SrAl2Ge2O8 (space group No. 15) by r2SCAN meta-GGA => conventional cell volume (Z = 8) 1508 Å³